Computed values

According to r2SCAN meta-GGA, the zirconium silver nitride Zr3AgN [Pm-3m, No. 221] has a volume of the unit cell (5 atoms) of 89.05 Å³.
According to PET-OMat-S (machine-learned potential), PdCu$_{2}$ [C2/m] has a volume of the unit cell of 156.8 Å³ and a number of atoms in the cell of 12.
At the r2SCAN meta-GGA level, Li$_{4}$CuGa$_{3}$ [R3m] shows a volume of the unit cell (hexagonal axes) of 334.6 Å³, a number of atoms in the cell of 24 and a volume per atom of 13.94 Å³.
At the PBE+U level, Na$_{3}$VS$_{2}$O$_{9}$ [P2$_{1}$/m] shows a volume of the unit cell (30 atoms) of 385.5 Å³.
According to DFT (PBE), TiCoIrAl [P4mm] has a volume of the unit cell of 54.17 Å³, a number of formula units Z of 1 and a volume per atom of 13.54 Å³.
According to PET-OMat-S (machine-learned potential), ZnSiN$_{2}$ [R3m] has a volume of the unit cell (hexagonal axes, Z = 3) of 129.2 Å³ and a volume per atom of 10.77 Å³.
At the PET-OMAD-S (machine-learned potential) level, GeSi$_{9}$C$_{2}$ [Pm] shows a volume of the unit cell of 194.9 Å³, a number of formula units Z of 1 and a volume per atom of 16.24 Å³.
At the r2SCAN meta-GGA level, Hf$_{5}$Mo$_{2}$Co$_{8}$Al$_{5}$ [I4/mmm] shows a volume of the unit cell of 573.2 Å³ and a number of formula units Z of 2.
According to r2SCAN meta-GGA, CuInSnO$_{4}$ [Imma] has a volume of the unit cell (28 atoms) of 358.5 Å³ and a volume per atom of 12.80 Å³.
At the BLYP level, WCoCu [P3$_{1}$12] shows a volume of the unit cell (Z = 3) of 120.0 Å³.
According to r2SCAN meta-GGA, HfSeS [R3m] has a volume of the unit cell (hexagonal axes, Z = 3) of 230.9 Å³.
According to r2SCAN+rVV10, cubic Rb2TiF6 [Fm-3m] has a volume of the unit cell of 603.4 Å³ and a number of atoms in the cell of 36.
According to r2SCAN meta-GGA, K$_{2}$PdRhF$_{6}$ [P4/m] has a volume of the unit cell (10 atoms) of 151.2 Å³.
According to r2SCAN meta-GGA, phenacite-type Ge$_{3}$N$_{4}$ has a volume of the unit cell of 172.6 Å³ and a number of formula units Z of 2.
At the r2SCAN+rVV10 level, RbMnFeS3 [C2/c] shows a volume of the unit cell (Z = 16) of 2290 Å³ and a volume per atom of 23.85 Å³.
According to HSE06 hybrid DFT, AgAlSe2 [R-3m] has a volume of the unit cell (hexagonal axes, 12 atoms) of 279.6 Å³ and a volume per atom of 23.30 Å³.